{"compound": "cubic monostrontium ruthenate", "space_group": "#221", "method": "PBEsol", "remark": "not the ground state", "volume of the unit cell (5 atoms) [Å³]": 59.91}
{"compound": "copper(I) gallium oxide (CuGaO2)", "space_group": "#160", "method": "PBEsol", "unit cell volume (hexagonal axes) [Å³]": 142.2, "number of formula units Z": 3, "volume per atom [Å³]": 11.85}
{"compound": "K3RbSe2", "space_group": "#115", "method": "LDA", "cell volume V (6 atoms) [Å³]": 212.7}
{"compound": "RuRbO2F2", "space_group": "#123", "method": "r2SCAN+rVV10", "volume of the unit cell [Å³]": 88.98, "number of atoms in the cell": 6, "volume per atom [Å³]": 14.83}
{"compound": "SnTi2Ba3O9", "space_group": "#65", "method": "PBE", "conventional cell volume (Z = 2) [Å³]": 405.8}
{"compound": "zinc-blende copper monoiodide", "method": "PBEsol+D3(BJ)", "cell volume (8 atoms) [Å³]": 200.8}
{"compound": "GaFeMnW", "space_group": "#216", "method": "r2SCAN", "unit cell volume [Å³]": 197.7, "number of formula units Z": 4, "volume per atom [Å³]": 12.36}
{"compound": "magnesium tetraboride (MgB4)", "space_group": "#62", "method": "rVV10", "unit-cell volume (20 atoms) [Å³]": 179.2}
{"compound": "LaLiO2", "space_group": "#63", "method": "r2SCAN", "volume of the conventional unit cell (16 atoms) [Å³]": 224.5}
{"compound": "FeMgBaH6", "space_group": "#216", "method": "PBE", "unit cell volume (Z = 4) [Å³]": 393.9}
{"compound": "RhTbGe2", "space_group": "#71", "method": "r2SCAN", "unit cell volume (32 atoms) [Å³]": 602.6}
{"compound": "Cu4ZrIn", "space_group": "#216", "method": "PBEsol", "volume of the conventional unit cell [Å³]": 344.1, "number of atoms in the cell": 24}
{"compound": "Pb2LaNbO6", "space_group": "P4/mmm", "method": "MACE-MPA-0 (machine-learned potential)", "unit cell volume [Å³]": 163.7, "number of formula units Z": 1, "volume per atom [Å³]": 16.37}
{"compound": "Pt3LaGe2", "space_group": "#191", "method": "r2SCAN", "cell volume V [Å³]": 112.0, "number of formula units Z": 1}
{"compound": "Zn2Au3Ag3", "space_group": "#63", "method": "r2SCAN", "unit cell volume (Z = 4) [Å³]": 559.0, "volume per atom [Å³]": 17.47}
{"compound": "AuGdSrSe3", "space_group": "#63", "method": "r2SCAN+rVV10", "unit cell volume (24 atoms) [Å³]": 607.2}
{"compound": "VFeO3", "space_group": "#12", "method": "r2SCAN", "unit cell volume [Å³]": 203.8, "number of atoms in the cell": 20}
{"compound": "GeTiO4", "space_group": "#187", "method": "SevenNet-0 (machine-learned potential)", "cell volume V (12 atoms) [Å³]": 277.0}
{"compound": "Cu4GeSb3", "space_group": "#221", "method": "HSE06", "cell volume [Å³]": 151.1, "number of formula units Z": 1}
{"compound": "FePd3Mn4", "space_group": "#123", "method": "r2SCAN", "cell volume V [Å³]": 116.7, "number of formula units Z": 1, "volume per atom [Å³]": 14.59}
{"compound": "iron(III) selenite (Fe2(SeO3)3)", "space_group": "#176", "method": "BLYP", "conventional cell volume (Z = 2) [Å³]": 455.8, "volume per atom [Å³]": 16.28}
{"compound": "silver(I) iodate (AgIO3)", "space_group": "#87", "method": "r2SCAN", "unit cell volume [Å³]": 712.0, "number of formula units Z": 8}
{"compound": "Rb2ZrF6", "space_group": "P-3m1", "method": "vdW-DF3-opt2", "cell volume (Z = 1) [Å³]": 152.9}
{"compound": "FeCuCa2O3S", "space_group": "#129", "method": "r2SCAN", "conventional cell volume (Z = 2) [Å³]": 216.0}